Formula & Theory & ⟨m$_h$*⟩ (G₀W₀) [m0] \\
\hline
hexagonal ZnTiO$_3$ & G₀W₀@r2SCAN, with spin-orbit coupling where it matters, averaged at 300 K, over all directions & 1.60 \\